Calculated properties

Crystal  Theory  Remark  Refractive index at 1550 nm
amorphous As27Te49Se24  r2SCAN with HSE06's shift  a learned potential made the glass  4.250
amorphous As14Se59Te27  r2SCAN with HSE06's shift  -  3.422
Se-As-Ge glass (37 at.% As and 24 at.% Ge, balance Se)  r2SCAN with HSE06's shift  a learned potential made the glass  3.184
amorphous As34S34Se32  r2SCAN with HSE06's shift  a learned potential made the glass  2.621
Se-Si-As glass (32 at.% Si and 24 at.% As, balance Se)  r2SCAN with HSE06's shift  a learned potential made the glass  2.487
Ge-Se-As glass (34 at.% Se and 30 at.% As, balance Ge)  r2SCAN with HSE06's shift  a learned potential made the glass  3.710
Te-Ga-Se-Si glass (19 at.% Ga, 19 at.% Se and 11 at.% Si, balance Te)  r2SCAN with HSE06's shift  a learned potential made the glass  3.096
Se-Sb-Ge glass (35 at.% Sb and 10 at.% Ge, balance Se)  r2SCAN with HSE06's shift  a learned potential made the glass  3.401
Te-Sb-Se-In glass (25 at.% Sb, 16 at.% Se and 10 at.% In, balance Te)  r2SCAN with HSE06's shift  a learned potential made the glass  4.402
amorphous Ga27As7Se66  r2SCAN with HSE06's shift  a learned potential made the glass  2.587
amorphous Ge27As19Te54  r2SCAN with HSE06's shift  a learned potential made the glass  4.256
Ge-As-Te-Se glass (20 at.% As, 19 at.% Te and 18 at.% Se, balance Ge)  r2SCAN with HSE06's shift  a learned potential made the glass  4.185
amorphous Ge36Sb30Te34  r2SCAN with HSE06's shift  a learned potential made the glass  5.166
Te-Ag-Se glass (18 at.% Ag and 11 at.% Se, balance Te)  r2SCAN with HSE06's shift  a learned potential made the glass  5.203